DFT results

TiSi2(001) [Cmcm]/monoclinic HfO2(10-1) by r2SCAN+rVV10 -> shortest interatomic distance across the interface 1.72 Å, dipole potential step across the interface 0.944 eV